wurtsalt ZnZrN2, antisite nitrogen on the zinc sublattice (N_Zn), in equilibrium with the host's decomposition products | r2SCAN with HSE06 band edges | defect formation energy at the valence band maximum (q = +2) 2.35 eV | defect formation energy at the valence band maximum (q = -1) 6.14 eV | defect formation energy at the valence band maximum (q = -2) 8.05 eV | defect formation energy at the valence band maximum (q = -3) 10.05 eV
tetragonal ZnP2, selenium replacing phosphorus (Se_P), 8b lattice site, (x, y, z) = (0.01, 0.02, 0.37), growth limit where this defect forms most easily | r2SCAN with HSE06 band edges | defect formation energy at the valence band maximum (q = +1) 0.28 eV | defect formation energy at the valence band maximum (q = 0) 1.81 eV | defect formation energy at the valence band maximum (q = -1) 3.56 eV
cubic LiSr2(CN2)Br3 (Fd-3m), interstitial hydrogen (H_i), growth conditions most conducive to defect formation | r2SCAN with HSE06 band edges | defect formation energy at the valence band maximum (q = +1) -1.01 eV | defect formation energy at the valence band maximum (q = 0) 2.94 eV | defect formation energy at the valence band maximum (q = -1) 5.34 eV
orthorhombic Si2(CN2)N2 (Aea2), interstitial copper (Cu_i), growth conditions most conducive to defect formation | r2SCAN with HSE06 band edges (remark: further charges may be stable) | defect formation energy at the valence band maximum (q = +2) -1.17 eV | defect formation energy at the valence band maximum (q = +1) -0.67 eV | defect formation energy at the valence band maximum (q = 0) 3.26 eV | defect formation energy at the valence band maximum (q = -1) 6.57 eV | defect formation energy at the valence band maximum (q = -2) 11.62 eV | defect formation energy at the valence band maximum (q = -3) 16.58 eV
tetragonal MgHg2Cd2Se5 (I-4m2), missing selenium atom (v_Se), Wyckoff position 2c at (0, 0.5, 0.25), growth conditions giving the defect its lowest formation energy | r2SCAN+rVV10 with HSE06 band edges | defect formation energy at the valence band maximum (q = +2) -0.22 eV | defect formation energy at the valence band maximum (q = 0) 0.91 eV | defect formation energy at the valence band maximum (q = -1) 2.42 eV | defect formation energy at the valence band maximum (q = -2) 3.57 eV
orthorhombic RbCu2VS4 (Ama2), silicon replacing vanadium (Si_V), growth conditions most conducive to defect formation | r2SCAN with HSE06 band edges (remark: further charges may be stable) | defect formation energy at the valence band maximum (q = 0) 0.73 eV | defect formation energy at the valence band maximum (q = -1) 1.53 eV
orthorhombic Ba3Sc(CO3)F7 (Cmcm), missing fluorine atom (v_F), Wyck. 16h, x/a = 0.12, y/b = 0.24, z/c = 0.5, allowed chemical potentials that minimize the defect's E_f | r2SCAN with HSE06 band edges | defect formation energy at the valence band maximum (q = +1) -3.11 eV | defect formation energy at the valence band maximum (q = 0) 2.67 eV | defect formation energy at the valence band maximum (q = -1) 9.19 eV
tetragonal CsLiHgTe2 (I-4m2), missing mercury atom (v_Hg), growth conditions most conducive to defect formation | r2SCAN+rVV10 with HSE06 band edges (remark: further charges may be stable) | defect formation energy at the valence band maximum (q = +2) 0.91 eV | defect formation energy at the valence band maximum (q = 0) 1.29 eV | defect formation energy at the valence band maximum (q = -1) 1.82 eV | defect formation energy at the valence band maximum (q = -2) 2.57 eV
β-GaSe (P63/mmc), P on Se's site, in the growth that favours it most | r2SCAN+rVV10 with HSE06 band edges | defect formation energy at the valence band maximum (q = 0) 1.49 eV | defect formation energy at the valence band maximum (q = -1) 1.55 eV
tetragonal SrAu2O4 (I41/a), lanthanum replacing strontium (La_Sr), in equilibrium with the host's decomposition products | r2SCAN with HSE06 band edges (remark: further charges may be stable) | defect formation energy at the valence band maximum (q = +1) -1.35 eV
Er2Ge2O7 (P41212), interstitial O, in the growth that favours it most | r2SCAN with HSE06 band edges (remark: further charges may be stable) | defect formation energy at the valence band maximum (q = +2) 1.09 eV | defect formation energy at the valence band maximum (q = +1) 1.64 eV | defect formation energy at the valence band maximum (q = 0) 2.68 eV | defect formation energy at the valence band maximum (q = -1) 5.30 eV | defect formation energy at the valence band maximum (q = -2) 7.99 eV
orthorhombic V2O5 (Pnma), sulfur replacing oxygen (S_O), 4c position, (x, y, z) = (0.29, 0.25, 0.88), μi fixed by equilibrium with the crystal's decomposition products | r2SCAN+rVV10 with HSE06 band edges (remark: further charges may be stable) | defect formation energy at the valence band maximum (q = +4) -4.27 eV | defect formation energy at the valence band maximum (q = +1) 2.97 eV | defect formation energy at the valence band maximum (q = 0) 4.73 eV